First-principles data

- bikitaite (LiAlSi2O6·H2O) [#1]: DFT (r2SCAN) static dielectric constant 4.8
- K3CaPu2O6 (potassium calcium plutonium oxide) [#12]: r2SCAN+U net magnetic moment 0.75 μB/atom